[PBEsol] V₁₂MoW (space group P-1): cell volume V = 186.4 Å³, number of atoms in the cell = 14, volume per atom = 13.32 Å³
[optPBE-vdW] Ag₆In₂BiSb (space group P-6m2): unit cell volume = 241.0 Å³, number of formula units Z = 1
[r2SCAN] SrS₂O₆ (space group R-3): conventional cell volume (hexagonal axes, Z = 3) = 363.4 Å³, volume per atom = 13.46 Å³
[r²SCAN+rVV10] Ag₃Te₂ (space group P4mm): unit-cell volume = 122.0 Å³, number of atoms in the cell = 5